DFT results

compound	symmetry	system	method	remark	result	measured
Y8As3S4	C2/m	-	r2SCAN	-	elastic stiffness C46 0.0 GPa	-
CsLiYBr5	C2/c, monoclinic	-	r2SCAN+rVV10	-	E_hull 52 meV per atom; cohesion energy 3.78 eV per atom; mass density 3.67 g cm⁻³	-
Ti2Pt2InSb	I-42d, tetragonal	+1.2% biaxial strain in the (001) plane	PBEsol+DMFT	-	largest local d moment surviving at long times in the paramagnet 0.000 μ_B; maximum instantaneous local moment of a d shell 1.600 μ_B	-
bismuthinite (bismuth sulphide)	-	at 6 GPa	PBEsol+D3	-	computed Eg 0.96 eV	Bi2S3 (Pnma) at ambient pressure: band gap 1.3 eV (direct)
Cs6P2Se5S	Cm, monoclinic	-	SCAN+rVV10	-	effective mass of electrons 0.69 mₑ	-
Rb3SeF7	P4/mbm	-	r2SCAN	-	K/μ 2.32; longitudinal sound velocity vL 3.37 km s⁻¹; transverse speed of sound 1.76 km s⁻¹; average sound speed v_avg 1.97 km s⁻¹; θD 223 K; theoretical minimum κL 0.55 W/(m K)	-
ordered Sc0.5Al0.5N	Pna21, orthorhombic	-	r2SCAN	-	electronic part of the relative permittivity (εel) 5.36; lowest optical phonon frequency at Γ 164 cm^-1; highest Γ-point phonon frequency including LO–TO splitting 845 cm^-1	-
non-crystalline zirconium-oxygen (33.3 at.% Zr and 66.7 at.% O)	-	electrons trapped by the film itself, mean over sites	HSE06	this method failed its lab check; a learned potential made the glass	effective Hubbard U in charge state -1 0.14 eV	-
dehydroxylated pyrophyllite (Al2Si4O11)	-	+0.75% uniaxial strain along [010]	r2SCAN+D3(BJ)	-	wavenumber of the lowest-lying optical phonon at the Brillouin zone centre (negative if imaginary) 88.15 cm^-1	-
Sr3Ni2Zn9	Immm, orthorhombic	-	r2SCAN	-	atomic volume 19.4 Å3/atom	-
CrThS3	Pnma, orthorhombic	-	r2SCAN	-	modulus of the thorium nuclear quadrupole coupling e²Qq/h 1656 MHz; highest-frequency Th NQR line 474 MHz	-
TaRuSi	Cmcm, orthorhombic	-	r2SCAN+rVV10	-	E_f -0.57 eV per atom	-